DFT results

| Compound | Symmetry | Theory | Remark | Magnetic moment [μB per formula unit] |
|---|---|---|---|---|
| CeMnNiGe$_{2}$ | I$\bar{4}$m2, #119 | r2SCAN+SOC | another spin order may be lower | 4.61 |